Calculated properties

We ran r2SCAN+rVV10 on Cs<sub>4</sub>BiSbCl<sub>12</sub> [I4<sub>1</sub>/amd] and found that its average QTAIM atomic volume of Cs is 36.5 Å^3, its average QTAIM atomic volume of Bi is 19.5 Å^3, its average QTAIM atomic volume of Sb is 12.3 Å^3 and its average QTAIM atomic volume of Cl is 31.7 Å^3.

When CsCo2P6O18 [C2/m] is calculated with r2SCAN+U, the average QTAIM atomic volume of Cs is 40.7 Å^3, the average QTAIM atomic volume of Co is 8.2 Å^3, the average QTAIM atomic volume of P is 2.9 Å^3 and the average QTAIM atomic volume of O is 16.4 Å^3.

When Ca<sub>3</sub>As<sub>4</sub> [Fdd2] is calculated with r2SCAN+rVV10, the average QTAIM atomic volume of Ca is 14.2 Å^3 and the average QTAIM atomic volume of As is 32.1 Å^3.

We ran r²SCAN on Fe6GaSi [P4/mmm] and found that its average QTAIM atomic volume of Fe is 11.3 Å^3, its average QTAIM atomic volume of Ga is 12.8 Å^3 and its average QTAIM atomic volume of Si is 13.2 Å^3.

We ran r²SCAN on YMnZn11 [C2/m] and found that its average QTAIM atomic volume of Y is 16.1 Å^3, its average QTAIM atomic volume of Mn is 13.3 Å^3 and its average QTAIM atomic volume of Zn is 15.3 Å^3.

We ran r²SCAN on Cu<sub>6</sub>GaSi [P-6m2] and found that its average QTAIM atomic volume of Cu is 11.5 Å^3, its average QTAIM atomic volume of Ga is 12.5 Å^3 and its average QTAIM atomic volume of Si is 13.7 Å^3.

When Ni<sub>3</sub>Pt<sub>4</sub>Si [I4/mmm] is calculated with r²SCAN, the average QTAIM atomic volume of Ni is 9.9 Å^3, the average QTAIM atomic volume of Pt is 16.6 Å^3 and the average QTAIM atomic volume of Si is 9.2 Å^3.

We ran r2SCAN+U on CrGeMoO<sub>6</sub> [P4<sub>2</sub>nm] and found that its average QTAIM atomic volume of Cr is 7.6 Å^3, its average QTAIM atomic volume of Ge is 6.1 Å^3, its average QTAIM atomic volume of Mo is 9.3 Å^3 and its average QTAIM atomic volume of O is 11.4 Å^3.

We ran r²SCAN on BaRuIn<sub>4</sub> [Pmma] and found that its average QTAIM atomic volume of Ba is 28.4 Å^3, its average QTAIM atomic volume of Ru is 22.6 Å^3 and its average QTAIM atomic volume of In is 26.0 Å^3.

When Tl<sub>4</sub>BiF<sub>7</sub> [C2/m] is calculated with r2SCAN+rVV10, the average QTAIM atomic volume of Tl is 28.8 Å^3, the average QTAIM atomic volume of Bi is 17.1 Å^3 and the average QTAIM atomic volume of F is 16.0 Å^3.

We ran r2SCAN+rVV10 on C<sub>12</sub>H<sub>10</sub>CdN<sub>2</sub>O<sub>4</sub> [I4<sub>1</sub>22] and found that its average QTAIM atomic volume of N is 13.1 Å^3, its average QTAIM atomic volume of H is 6.0 Å^3, its average QTAIM atomic volume of Cd is 14.8 Å^3, its average QTAIM atomic volume of C is 10.3 Å^3 and its average QTAIM atomic volume of O is 17.6 Å^3.

We ran r²SCAN on Sr<sub>2</sub>NiPt<sub>2</sub> [Immm] and found that its average QTAIM atomic volume of Sr is 18.7 Å^3, its average QTAIM atomic volume of Ni is 19.2 Å^3 and its average QTAIM atomic volume of Pt is 27.1 Å^3.

When Al6C3N2 [R-3m] is calculated with r²SCAN, the average QTAIM atomic volume of Al is 4.2 Å^3, the average QTAIM atomic volume of C is 20.2 Å^3 and the average QTAIM atomic volume of N is 18.8 Å^3.

When RbZn<sub>4</sub>SbO<sub>7</sub> [P6<sub>3</sub>mc] is calculated with r²SCAN, the average QTAIM atomic volume of Rb is 21.9 Å^3, the average QTAIM atomic volume of Zn is 10.2 Å^3, the average QTAIM atomic volume of Sb is 9.2 Å^3 and the average QTAIM atomic volume of O is 13.1 Å^3.

When Sr<sub>2</sub>YHfO<sub>6</sub> [P2<sub>1</sub>/c] is calculated with r²SCAN, the average QTAIM atomic volume of Sr is 16.8 Å^3, the average QTAIM atomic volume of Y is 12.1 Å^3, the average QTAIM atomic volume of Hf is 9.9 Å^3 and the average QTAIM atomic volume of O is 15.2 Å^3.

When Sm<sub>4</sub>Si<sub>2</sub>O<sub>7</sub>Se<sub>3</sub> [I4<sub>1</sub>/amd] is calculated with r²SCAN, the average QTAIM atomic volume of Sm is 16.1 Å^3, the average QTAIM atomic volume of Si is 2.8 Å^3, the average QTAIM atomic volume of O is 13.7 Å^3 and the average QTAIM atomic volume of Se is 30.1 Å^3.